Task: estimate the PBE+U result for Ni₄CsF₁₃ (No. 82).
Answer: unit cell volume 603.0 Å³ and number of atoms in the cell 36